## α-Ge
GGA-PBEsol results
crystallographic density Dx: 5.281 g/cm³
average nearest-neighbor distance: 2.457 Å
cell length a: 5.674 Å
average Ge-site bond length (4 nearest neighbors): 2.457 Å
experiment: density 5.32 g/cm³ (fcc, 293 K), a = 5.65 Å (diamond, 290 K)

## TlZrMg2 (P4/mmm)
r²SCAN results
crystallographic density Dx: 6.62 g/cm³
energy relative to the most stable decomposition products: -37 meV per atom
crystal binding energy relative to isolated atoms: 2.95 eV/atom
DOS(EF): 0.42 per eV per atom

## MoTaTe (P4/nmm)
vdW-DF3-opt2 results
crystallographic density Dx: 10.88 g/cm³
energy relative to the most stable decomposition products: 178 meV per atom
DOS(EF): 0.49 per eV per atom

## MoSc2 (I4/mmm)
r²SCAN results
crystallographic density Dx: 4.92 g/cm³
crystal binding energy relative to isolated atoms: 4.35 eV/atom
DOS(EF): 1.364 per eV per atom

## Cr7Mo2N10 (P2/m)
r²SCAN results
crystallographic density Dx: 6.44 g/cm³
crystal binding energy relative to isolated atoms: 5.12 eV/atom
DOS(EF): 0.13 per eV per atom

## Cs2SrICl3 (Pnma)
r²SCAN+rVV10 results
crystallographic density Dx: 3.41 g/cm³
energy relative to the most stable decomposition products: 41 meV per atom
crystal binding energy relative to isolated atoms: 3.68 eV/atom

## AlAgNa2P2 (Ibam)
vdW-DF3-opt2 results
crystallographic density Dx: 3.46 g/cm³
energy relative to the most stable decomposition products: -5 meV per atom

## LuSF (P4/nmm)
r²SCAN results
crystallographic density Dx: 8.12 g/cm³
energy relative to the most stable decomposition products: 16 meV per atom
crystal binding energy relative to isolated atoms: 5.92 eV/atom
experiment: LuSF (hexagonal β, P63/mmc): density 6.73 g/cm³ (X-ray density)

## Ag2SnSe3 (Imm2)
r²SCAN+rVV10 results
crystallographic density Dx: 5.79 g/cm³
crystal binding energy relative to isolated atoms: 3.24 eV/atom
DOS(EF): 0.031 per eV per atom
experiment: Ag2SnSe3 (cubic): density 7.05 g/cm³ (synthesized at 6.5 GPa and 1000 C, X-ray density)

## Bi6La4Ba3 (R3)
GGA-PBE results
crystallographic density Dx: 7.01 g/cm³
energy relative to the most stable decomposition products: 131 meV per atom
crystal binding energy relative to isolated atoms: 3.80 eV/atom

## CsMn2F6 (Fd-3m)
r²SCAN+U results
crystallographic density Dx: 3.99 g/cm³
energy relative to the most stable decomposition products: 1 meV per atom
DOS(EF): 0.18 per eV per atom

## CaLiH3 (Pm-3m)
r²SCAN results
crystallographic density Dx: 1.77 g/cm³
energy relative to the most stable decomposition products: 30 meV per atom
crystal binding energy relative to isolated atoms: 2.69 eV/atom